Calculated properties

Bi3O3(OH)F2 [P1, triclinic] by G0W0 with spin-orbit coupling → computed band gap 4.35 eV
BaAlGeH [P3m1, trigonal], +2% (0001) biaxial strain by HSE06@PBE → computed band gap 1.05 eV
SrHfP2 [R-3m] by DFT-r2SCAN → computed band gap 0.00 eV
akimotoite (MgSiO3) [R-3] by DFT-HSE06 → computed band gap 8.19 eV [expt.: MgSiO3 (enstatite, Pbca): band gap 8.8 eV (300 K, normal-incidence specular reflectance)]
cubic antiperovskite Na3OCl, +0.5% (001) biaxial strain by DFT (LDA) → computed band gap 2.02 eV
BiSbSeTe2 [R3m], at 6 GPa by GW (G0W0@PBE) (remark: doubtful: the gap is so narrow that the bands may be crossed or inverted) → computed band gap 0.09 eV
Heusler MnNi2Sb [Fm-3m] by DFT-PBE → computed band gap 0.00 eV
MgMoN2 [P63/mmc] by HSE06@PBE → computed band gap 1.34 eV
BSeF [Amm2] by DFT-PBE → computed band gap 2.54 eV
ordered K0.4Na0.6AuH3 [Fmmm, orthorhombic] by DFT-HSE06 → computed band gap 1.44 eV
LiBeBr3 [P42/mnm, tetragonal] by r2SCAN+rVV10 → computed band gap 5.55 eV
Li2CoIn [I-4m2] by DFT-r2SCAN → computed band gap 0.00 eV
Pb2HgF6 [P-62c, hexagonal] by DFT-HSE06 → computed band gap 3.85 eV
KAlSiO4 [P31c, trigonal] by DFT-r2SCAN → computed band gap 5.22 eV
NiWMoAl [F-43m] by DFT-r2SCAN → computed band gap 0.00 eV
cubic cadmium selenide [F-43m, cubic] by DFT-HSE06 → computed band gap 1.23 eV [expt.: band gap 1.7 eV (zincblende, 300 K)]
Sn7S8 [Fm-3m, cubic] by r2SCAN+rVV10 → computed band gap 0.00 eV
In3Al3P3Sb2As [P31m] by DFT (LDA) → computed band gap 0.00 eV
TlIn5S8 [C2/m, monoclinic] by DFT-HSE06 → computed band gap 2.63 eV
Pm4N2Se3 [C2/m, monoclinic] by DFT-HSE06 (remark: 4f levels left out) → computed band gap 1.98 eV
3C-SiC [F-43m], -0.5% biaxial strain in the (001) plane by GW (G0W0@PBE) → computed band gap 2.17 eV [expt.: unstrained SiC (cubic, F-43m): band gap 2.39 eV (300 K)]
CaRu2P2 [I4/mmm], on the lattice of LaRu2P2 by DFT-PBE → computed band gap 0.00 eV
CsSrHgSb [F-43m, cubic] by DFT-HSE06 → computed band gap 1.25 eV
InSn2Cl5 [C2/m, monoclinic] by DFT-HSE06 → computed band gap 2.58 eV
Rb2LiScCl6 [Fm-3m, cubic] by DFT-HSE06 → computed band gap 5.35 eV
YNiSb [F-43m, cubic] by PBE0 → computed band gap 1.21 eV
A15 trivanadium silicide [Pm-3n, cubic], spin-restricted by DFT-r2SCAN → computed band gap 0.00 eV [expt.: V3Si (Pm-3n): band gap 0 eV (a metal, no gap)]
RbErO2 [R-3m, rhombohedral] by r2SCAN+rVV10 (remark: 4f levels left out) → computed band gap 4.11 eV
zinc germanium nitride [R-3m, rhombohedral], -3.6% biaxial (0001) strain at constant perpendicular cell length by DFT-PBEsol → computed band gap 1.13 eV [expt.: unstrained ZnGeN2 (Pna21): band gap 3.3 eV (approximate value)]
ordered Cd0.25Hg0.75Te [P-43m, cubic] by r2SCANh → computed band gap 0.44 eV
AsPN2Cl4 [Cm, monoclinic] by PBE+D3 → computed band gap 2.89 eV
Cd2AsCl2 [C2/m, monoclinic] by DFT-HSE06 → computed band gap 2.42 eV